crystal; symmetry; theory; result
Fe2CuPt; P4/mmm; PBEsol; cell volume V (Z = 1) 49.75 Å³
F₆LiPt; R-3, no. 148; r2SCAN+D3(BJ)+SOC; "cell volume (hexagonal axes) 292.3 Å³; number of atoms in the cell 24"
AgBe3ScS5; R3m; r2SCAN; unit cell volume (hexagonal axes, Z = 3) 504.3 Å³
RbBa2ReN4; P21; r2SCAN; "unit cell volume 330.7 Å³; number of formula units Z 2"
calcium pyrotantalate (Ca₂Ta₂O₇); C2, no. 5; HSE06+D3; conventional cell volume (Z = 28) 3878 Å³
La₂Mg₄PtZn; Amm2, no. 38; PET-OMAD-S (machine-learned potential); conventional cell volume (16 atoms) 372.8 Å³
SnO2; P42/nmc; MS-PBEl; unit cell volume (6 atoms) 69.93 Å³
LiC₂HO₂; P-1, no. 2; vdW-DF-C09; "volume of the conventional unit cell 113.2 Å³; number of atoms in the cell 12"